Computed values

Formula & Space group & Functional & Plasma frequency [eV] & Rms Fermi velocity [×10⁵ m/s] & Resistivity times mean free path [×10⁻¹⁶ Ω m²] & Lowest plasma frequency [eV] & Highest plasma frequency [eV] & Resistivity times mean free path along best axis [×10⁻¹⁶ Ω m²] \\
\hline
NdPtIn & P$\bar{6}$2m & r²SCAN & 3.52 & 3.55 & 17.0 & 3.04 & 4.32 & 11.1 \\
BaNi$_{4}$As$_{2}$ & Cmmm & r²SCAN & 2.92 & 2.64 & 17.2 & 2.00 & 3.80 & 10.5 \\